Calculated properties

With DFT (r2SCAN), we obtain for BaMg9In3 in C2/m a barium 5p occupation number per atom of 6.0, a DOS-weighted average of E − E_F over occupied Ba 5p states of -13.79 eV, an indium 5s occupation number per atom of 1.6, a DOS-weighted average of E − E_F over occupied In 5s states of -5.67 eV, an indium 5p occupation number per atom of 3.5 and a DOS-weighted average of E − E_F over occupied In 5p states of -2.58 eV.